{"compound": "K2PbCr2O8", "space_group": "R-3m", "method": "r2SCAN", "unit cell volume (hexagonal axes) [Å³]": 586.2, "number of atoms in the cell": 39}